Task: estimate the r2SCAN result for Na4Al3Si3O12Cl (P-43n).
Answer: clamped-ion permittivity ε$_{∞}$ computed with the r2SCAN functional 2.21

Task: estimate the PBEsol result for wurtzite MgSe (P63mc).
Answer: hole eff. mass (directional harmonic avg.) 0.483 mₑ